* La$_{2}$PdAu$_{3}$Zn$_{4}$ in P$\bar{4}$m2: DFT-r2SCAN 5d-projected local density of states at the Fermi level per eV per lanthanum atom 1.28, 4f-projected local density of states at the Fermi level per eV per lanthanum atom 0.15, 4d-projected local density of states at the Fermi level per eV per palladium atom 0.17, 5d-projected local density of states at the Fermi level per eV per gold atom 0.070, 3d-projected local density of states at the Fermi level per eV per zinc atom 0.009
* Sr$_{3}$SnN in Pm$\bar{3}$m: r2SCAN+rVV10 4d-projected local density of states at the Fermi level per eV per strontium atom 0.45, 5s-projected local density of states at the Fermi level per eV per tin atom 0.008, 5p-projected local density of states at the Fermi level per eV per tin atom 1.85, 2p-projected local density of states at the Fermi level per eV per nitrogen atom 0.47
* SrNiIn$_{2}$ in Cmcm: DFT-r2SCAN 4d-projected local density of states at the Fermi level per eV per strontium atom 0.51, 3d-projected local density of states at the Fermi level per eV per nickel atom 0.49, 5s-projected local density of states at the Fermi level per eV per indium atom 0.043, 5p-projected local density of states at the Fermi level per eV per indium atom 0.51
* La$_{3}$Rh$_{4}$Sn$_{2}$ in C2/m: DFT-r2SCAN 5d-projected local density of states at the Fermi level per eV per lanthanum atom 0.47, 4f-projected local density of states at the Fermi level per eV per lanthanum atom 0.064, 4d-projected local density of states at the Fermi level per eV per rhodium atom 0.38, 5s-projected local density of states at the Fermi level per eV per tin atom 0.031, 5p-projected local density of states at the Fermi level per eV per tin atom 0.45
* PuGa$_{2}$ in P6/mmm: DFT-r2SCAN 6d-projected local density of states at the Fermi level per eV per plutonium atom 0.59, 5f-projected local density of states at the Fermi level per eV per plutonium atom 1.12, 4s-projected local density of states at the Fermi level per eV per gallium atom 0.006, 4p-projected local density of states at the Fermi level per eV per gallium atom 0.24
* Sc$_{4}$PTeSe$_{2}$ in P2/m: DFT-r2SCAN 3d-projected local density of states at the Fermi level per eV per scandium atom 0.85, 3p-projected local density of states at the Fermi level per eV per phosphorus atom 0.040, 5s-projected local density of states at the Fermi level per eV per tellurium atom 0.004, 5p-projected local density of states at the Fermi level per eV per tellurium atom 0.061, 4p-projected local density of states at the Fermi level per eV per selenium atom 0.065
* SrNi$_{4}$Sn$_{2}$ in I4/mcm: DFT-r2SCAN 4d-projected local density of states at the Fermi level per eV per strontium atom 0.37, 3d-projected local density of states at the Fermi level per eV per nickel atom 0.72, 5s-projected local density of states at the Fermi level per eV per tin atom 0.052, 5p-projected local density of states at the Fermi level per eV per tin atom 0.44
* ScHCl in R$\bar{3}$m: r2SCAN+rVV10 3d-projected local density of states at the Fermi level per eV per scandium atom 0.55, 1s-projected local density of states at the Fermi level per eV per hydrogen atom 0.001, 3p-projected local density of states at the Fermi level per eV per chlorine atom 0.010
* Ti$_{4}$Ru$_{3}$Ga in P4/mmm: DFT-r2SCAN 3d-projected local density of states at the Fermi level per eV per titanium atom 0.73, 4d-projected local density of states at the Fermi level per eV per ruthenium atom 0.18, 4s-projected local density of states at the Fermi level per eV per gallium atom 0.010, 4p-projected local density of states at the Fermi level per eV per gallium atom 0.041
* Cr$_{2}$MnZn in P4mm: DFT-r2SCAN 3d-projected local density of states at the Fermi level per eV per chromium atom 0.73, 3d-projected local density of states at the Fermi level per eV per manganese atom 0.33, 3d-projected local density of states at the Fermi level per eV per zinc atom 0.004
* Mg$_{10}$Zn$_{3}$In$_{3}$ in P$\bar{6}$2m: DFT-r2SCAN 3d-projected local density of states at the Fermi level per eV per zinc atom 0.005, 5s-projected local density of states at the Fermi level per eV per indium atom 0.059, 5p-projected local density of states at the Fermi level per eV per indium atom 0.52
* MnGa in I4/mmm: DFT-r2SCAN 3d-projected local density of states at the Fermi level per eV per manganese atom 0.62, 4s-projected local density of states at the Fermi level per eV per gallium atom 0.060, 4p-projected local density of states at the Fermi level per eV per gallium atom 0.43
* Ca2CuZn4Ga3 in P-4m2: DFT-r2SCAN 3d-projected local density of states at the Fermi level per eV per calcium atom 0.52, 3d-projected local density of states at the Fermi level per eV per copper atom 0.12, 3d-projected local density of states at the Fermi level per eV per zinc atom 0.015, 4s-projected local density of states at the Fermi level per eV per gallium atom 0.037, 4p-projected local density of states at the Fermi level per eV per gallium atom 0.61
* La5GeBi2 in Pnma: r2SCAN+rVV10 5d-projected local density of states at the Fermi level per eV per lanthanum atom 0.81, 4f-projected local density of states at the Fermi level per eV per lanthanum atom 0.069, 4s-projected local density of states at the Fermi level per eV per germanium atom 0.010, 4p-projected local density of states at the Fermi level per eV per germanium atom 0.13, 6s-projected local density of states at the Fermi level per eV per bismuth atom 0.007, 6p-projected local density of states at the Fermi level per eV per bismuth atom 0.074
* CaBe2Ge2-type LaIr$_{2}$Si$_{2}$: DFT-r2SCAN 5d-projected local density of states at the Fermi level per eV per lanthanum atom 0.68, 4f-projected local density of states at the Fermi level per eV per lanthanum atom 0.093, 5d-projected local density of states at the Fermi level per eV per iridium atom 0.43, 3p-projected local density of states at the Fermi level per eV per silicon atom 0.38
* CaW$_{2}$Al$_{4}$ in I4/mmm: DFT-r2SCAN 3d-projected local density of states at the Fermi level per eV per calcium atom 0.22, 5d-projected local density of states at the Fermi level per eV per tungsten atom 1.17, 3p-projected local density of states at the Fermi level per eV per aluminum atom 0.15